formula  symmetry  theory  result
Pd3Mg2In  P-3m1  PET-OMAD-S (machine-learned potential)  transverse sound velocity vt of the polycrystalline aggregate 1.606 km s⁻¹; elastic Debye temperature θD 214.7 K
Ga2SiTe  I-42d  r2SCAN+rVV10  mean Ga on-site force constant 131 N/m; mean Si on-site force constant 191 N/m; mean Te on-site force constant 115 N/m
Hg2CrF2  P4/mbm  r2SCAN+rVV10  density of states at the Fermi level with spin-orbit coupling 0.11 per eV per atom
bismuth selenoiodide  C2/m  r2SCAN+D3(BJ)  wavenumber of the lowest-lying optical phonon at the Brillouin zone centre (negative if imaginary) 38.61 1/cm